We ran r²SCAN on Na5VO5 [Pbcm] and found that its hole Frohlich coupling is 21.0 and its mean longitudinal polar phonon is 48 meV.
We ran r²SCAN+rVV10 and r²SCAN on BaSrCa2Te4 [P2/m] and found that its hole Frohlich coupling is 1.44, its hole polaron binding is 33 meV, its hole polaron mass is 0.59 m_e and its mean longitudinal polar phonon is 23 meV.
When Ca3Mg2Cu2P4 [P-3m1] is calculated with r²SCAN, the hole Frohlich coupling is 0.566, the hole polaron binding is 22 meV and the mean longitudinal polar phonon is 38 meV.
We ran r²SCAN+rVV10 and r²SCAN on Sr6TeSe5 [C2/m] and found that its hole Frohlich coupling is 2.10, its hole polaron binding is 52 meV, its hole polaron mass is 1.0 m_e and its mean longitudinal polar phonon is 24 meV.
We ran r²SCAN+rVV10 and r²SCAN on ordered GeSe0.5S0.5 [P21/m] and found that its hole Frohlich coupling is 0.719, its hole polaron binding is 22 meV, its hole polaron mass is 1.1 m_e and its mean longitudinal polar phonon is 31 meV.
When AgSc(CO3)2 [C2/c] is calculated with r²SCAN, the hole Frohlich coupling is 9.84 and the mean longitudinal polar phonon is 60 meV.
When GaSiTe3 [P-31m] is calculated with r²SCAN+rVV10 and r²SCAN, the hole Frohlich coupling is 0.530, the hole polaron binding is 9.3 meV, the hole polaron mass is 0.46 m_e and the mean longitudinal polar phonon is 18 meV.
When perovskite SrCeO3 is calculated with r²SCAN, the hole Frohlich coupling is 5.46, the hole polaron binding is 365 meV and the mean longitudinal polar phonon is 61 meV.
We ran r²SCAN on CaTiGe2O7 [C2] and found that its hole Frohlich coupling is 6.71 and its mean longitudinal polar phonon is 53 meV.
When BaAg2GeSeS3 [P1] is calculated with r²SCAN+rVV10 and r²SCAN, the hole Frohlich coupling is 1.27, the hole polaron binding is 28 meV, the hole polaron mass is 0.56 m_e and the mean longitudinal polar phonon is 22 meV.
We ran r²SCAN on Dy2(SO3)2(SO4)·2H2O [C2/c] and found that its hole Frohlich coupling is 7.89 and its mean longitudinal polar phonon is 57 meV.
We ran r²SCAN on LiLa(CN2)2 [P21/m] and found that its hole Frohlich coupling is 2.78, its hole polaron binding is 149 meV, its hole polaron mass is 1.8 m_e and its mean longitudinal polar phonon is 52 meV.
When Ba3Bi2O6 [P-1] is calculated with r²SCAN, the hole Frohlich coupling is 8.54 and the mean longitudinal polar phonon is 33 meV.